Computed values

With MACE-MPA-0 (machine-learned potential), we obtain for Ti2Ir3Pt3B2 (P4mm) a volume of the unit cell of 147.1 Å³ and a number of atoms in the cell of 10.
Calculations on YTaN2O (Ima2) with MACE-MPA-0+D3(BJ) (machine-learned potential) yield a volume of the unit cell (20 atoms) of 249.9 Å³.
With BEEF-vdW, we obtain for AlB2-type YB2 (P6/mmm) a volume of the unit cell (Z = 1) of 36.30 Å³.
Calculations on MgSiPAs (I212121) with r2SCAN+D4+SOC yield a volume of the unit cell of 349.5 Å³ and a number of formula units Z of 4.
With DFT-r2SCAN, we obtain for gallium antimonide (P42/mnm) a volume of the unit cell (8 atoms) of 244.3 Å³.
Calculations on Ag2Au3Sn2 (C2/m) with DFT-r2SCAN yield a volume of the unit cell (Z = 2) of 283.4 Å³ and a volume per atom of 20.24 Å³.
Calculations on GeSc2S2Te2 (Imm2) with PET-OMat-S (machine-learned potential) yield a volume of the unit cell (Z = 2) of 354.4 Å³.
With DFT-r2SCAN, we obtain for CdZn2Te3 (P3m1) a volume of the unit cell (Z = 2) of 369.2 Å³.
Calculations on IrBi2 (P21/c) with DFT-PBE yield a volume of the unit cell of 308.2 Å³ and a number of formula units Z of 4.
With DFT-r2SCAN, we obtain for Al2InGaSe4 (I222) a volume of the unit cell of 400.1 Å³ and a number of formula units Z of 2.
With r2SCAN+rVV10, we obtain for Ca3Al2P4 (C2/c) a volume of the unit cell of 793.8 Å³ and a number of formula units Z of 4.
With DFT-PBEsol, we obtain for Mo5W (Cmmm) a volume of the unit cell of 184.7 Å³ and a number of formula units Z of 2.
Calculations on TiNi5Cu2 (I4/mmm) with GAM yield a volume of the unit cell of 188.4 Å³ and a number of formula units Z of 2.
With DFT-r2SCAN, we obtain for Ba2AgTaO5 (Cmcm) a volume of the unit cell (Z = 4) of 584.3 Å³.
With r2SCAN+rVV10, we obtain for SnOF2 (C2/c) a volume of the unit cell (16 atoms) of 210.2 Å³ and a volume per atom of 13.14 Å³.
With PET-OMAD-S (machine-learned potential), we obtain for VCr2 (I4/mmm) a volume of the unit cell (6 atoms) of 69.75 Å³ and a volume per atom of 11.63 Å³.